HSE06 gives TaSi$_5$C$_6$ (P3m1, trigonal) a volume of the conventional unit cell (Z = 1) of 131.2 Å³. r²SCANh gives PdPtHf$_{15}$Ti$_7$O$_{48}$ (Cmm2, orthorhombic) a volume of the unit cell of 1685 Å³ and a number of atoms in the cell of 144. PBE gives monoclinic BaBiO3 (C2/m) a unit-cell volume of 341.4 Å³ and a number of atoms in the cell of 20. SevenNet-0 (machine-learned potential) gives antiperovskite Ba$_3$SnO (Pm$\bar{3}$m, cubic) a volume of the conventional unit cell of 168.6 Å³ and a number of atoms in the cell of 5. r2SCAN predicts that BaSr$_2$Au$_6$ (P6/mmm, hexagonal) has a cell volume (Z = 1) of 238.8 Å³ and a volume per atom of 26.53 Å³. r²SCAN+rVV10 gives Ag6MgS4 (P42/nmc) a volume of the unit cell of 453.0 Å³ and a number of atoms in the cell of 22. PBEsol gives celestine (SrSO$_4$) (Pnma, orthorhombic) a unit cell volume (24 atoms) of 305.0 Å³ and a volume per atom of 12.71 Å³. r²SCAN+D3(BJ) predicts that 2H-WSe$_2$ has a unit cell volume of 123.1 Å³ and a number of formula units Z of 2. r2SCAN predicts that Tl4CdHgS4 (P2/m) has a volume of the unit cell (10 atoms) of 285.7 Å³. r2SCAN gives RbWCl$_6$ (R$\bar{3}$m, rhombohedral) a unit cell volume (hexagonal axes, Z = 3) of 679.8 Å³ and a volume per atom of 28.32 Å³. r2SCAN gives Ti$_3$Fe$_5$B$_2$ (P4/mbm, tetragonal) a unit cell volume of 217.8 Å³, a number of atoms in the cell of 20 and a volume per atom of 10.89 Å³. r2SCAN predicts that CrRu$_5$ (P1, triclinic) has a volume of the unit cell (Z = 1) of 79.39 Å³. r2SCAN predicts that Mg$_5$TeSe$_3$S (P2$_1$, monoclinic) has a unit cell volume of 536.8 Å³ and a number of formula units Z of 2. SCAN gives CaIn$_2$Ge$_2$ (P$\bar{3}$m1, trigonal) a volume of the unit cell of 124.7 Å³ and a number of formula units Z of 1. r2SCAN predicts that TiPd$_2$ (I4/mmm, tetragonal) has a unit cell volume of 91.38 Å³ and a number of formula units Z of 2. MACE-MPA-0 (machine-learned potential) gives YNi$_4$GaAl$_2$ (R$\bar{3}$m, rhombohedral) a unit-cell volume (hexagonal axes) of 352.5 Å³ and a number of atoms in the cell of 24. r2SCAN gives Ni6BP2 (P-6) a volume of the conventional unit cell of 91.08 Å³ and a number of atoms in the cell of 9. PET-MAD-S 1.6 (machine-learned potential) gives SrPtAs (P6$_3$/mmc, hexagonal) a volume of the unit cell (Z = 2) of 143.2 Å³ and a volume per atom of 23.87 Å³. PBEsol predicts that Sn3Si (P-4m2) has a conventional cell volume of 129.1 Å³, a number of atoms in the cell of 4 and a volume per atom of 32.27 Å³. EAM (force field) predicts that Ag4CuAl5 (P-6m2) (remark: doubtful: it relaxed to a cell whose proportions differ from the given one's by over 8%) has a cell volume V (10 atoms) of 163.5 Å³. r²SCAN+rVV10 gives ordered HgSe$_{0.75}$S$_{0.25}$ (I$\bar{4}$2m, tetragonal) a unit cell volume (16 atoms) of 449.8 Å³. r2SCAN gives Pt$_2$AgIn$_4$ (R$\bar{3}$m, rhombohedral) a unit cell volume (hexagonal axes) of 463.5 Å³ and a number of formula units Z of 3. r2SCAN predicts that PtAu8 (I4/mmm) has a unit-cell volume (18 atoms) of 311.2 Å³ and a volume per atom of 17.29 Å³. r2SCAN predicts that CaBiCrO$_5$ (Pbca, orthorhombic) has a cell volume (Z = 8) of 933.8 Å³ and a volume per atom of 14.59 Å³.